First-principles data

At the CHGNet 0.3.0 (machine-learned potential) level, NiCu3 (R-3m) (-1% biaxial strain in the (0001) plane) shows an E(ε) − E(0) of 1.934 meV/atom and a ⟨σ_∥⟩ (tension positive) of -2.696 GPa.
At the PBEsol level, zirconium-site scandium in tetragonal Zr₂Si (I4/mcm) (1 out of 16) shows a lattice constant a of 6.563 angstrom, a c of 5.264 angstrom, an average of the 15 shortest interatomic distances from the doping site of 3.193 angstrom and an atomic volume change ΔΩ/Ω_0 of 0.094 %.
Experimentally, Pt (Fm-3m) has an electron–phonon coupling constant of 0.6 (empirical, from tunnelling, Tc and specific heat). At the PBEsol level, fcc Pt shows an electron-phonon mass enhancement parameter λ of 0.548 and an electron MFP at 300 K of 5.817 nm.
At the r²SCAN level, orthorhombic FeS (Pnnm) shows a current spin polarization P (maximized over direction) of 3 %, a maximum altermagnetic splitting ΔE_max of 0.12 eV, an avg. altermagnetic splitting ΔE_avg of 0.023 eV and an energy of the lowest non-altermagnetic order relative to the lowest altermagnetic order of 198.9 meV per magnetic atom.
According to rev-vdW-DF2, an ultrathin sheet of monoclinic Ge₂BiSb₃Te₈ (Cm) (1-layer) (remark: doubtful) has a conduction band minimum below the vacuum level of 4.39 eV.
At the r2SCAN+rVV10 level, CuI (Cmcm) shows a net magnetic moment μ of 0.00 μB/atom.
According to r²SCAN, tetragonal NiCoLaSi₂ (I4̄m2) has a ρ of 6.37 g cm⁻³, an E_hull (compound itself excluded from the hull) of -13 meV/atom, a cohesive energy of the solid of 5.26 eV atom⁻¹ and a D(E_F) of 0.45 per eV per atom.
According to r²SCAN, monoclinic TiMnNaTe₄ (Pm) has a ρ of 4.97 g cm⁻³, an E_hull (compound itself excluded from the hull) of 37 meV/atom, a cohesive energy of the solid of 3.33 eV atom⁻¹ and a D(E_F) of 0.32 per eV per atom.
According to r²SCAN, rhombohedral SnIn₆Sc₂C (R3̄m) has a volume of 23.0 Å3/atom.
At the r2SCAN+rVV10 level, cubic TmSb (Fm3̄m) shows a ρ of 8.55 g cm⁻³, an E_hull (compound itself excluded from the hull) of -304 meV/atom and a D(E_F) of 0.11 per eV per atom.
At the r²SCAN level, cubic La₄AsP₃ (Pm3̄m) (temperature: 300, doping: 20) shows a conductivity effective mass at an electron concentration of 10²⁰ cm⁻³ and 300 K of 0.21 mₑ, a complexity factor (n-type, 10²⁰ carriers/cm³, 300 K) of 3.9, a maximum n-type power factor along the best axis at 300 K (τ = 10 fs) of 7.7 μW/(cm K²), a hole conductivity effective mass m*_c (p = 10²⁰ cm⁻³, T = 300 K) of 0.46 mₑ, a complexity factor (p-type, 10²⁰ carriers/cm³, 300 K) of 2.4 and a best-axis power factor S²σ at optimal hole doping at 300 K for a relaxation time of 10 fs of 6.8 μW/(cm K²).
As measured, CsHF2 (tetragonal, I4/mcm) has a density of 3.86 g/cm³ (298 K). According to r²SCAN, CsHF2 (Immm) has a ρ of 3.35 g cm⁻³ and a cohesive energy of the solid of 3.60 eV atom⁻¹.
At the HSE06 with spin-orbit coupling level, trigonal GaPBr (P3̄m1) shows a calculated VBM–CBM gap of 1.42 eV.
According to the Wannier-Mott model (on r2SCAN's masses and permittivity), rhombohedral Al₂S₃ (R3̄c) has a calculated exciton binding energy included in the optical gap of 0.12 eV.
According to r²SCAN, trigonal MgIBr (P3m1) (temperature: 300, carriers: holes, doping: 19) has an AMSET-calculated p-type mobility at 300 K along the axis with the second-highest mobility of 25 cm²/(V s), a POP share of the total hole scattering rate at 300 K (pure crystal) of 87 %, a hole drift mobility μ computed using AMSET at a carrier density of 10¹⁹ cm⁻³ and 300 K of 19 cm²/(V s), a hole conductivity σ_p from AMSET (10¹⁹ holes/cm³, 300 K) of 31 S/cm, a hole deformation potential of 2.5 eV and an electronic relative permittivity ε_el provided to AMSET of 3.6.
According to HSE06, with the vacuum from r2SCAN+rVV10, the (0001) face of trigonal PdO₂ (P3̄m1) has a surface HSE06 ionization potential of 8.78 eV and a depth of the HSE06 conduction band minimum below the vacuum level of 6.35 eV.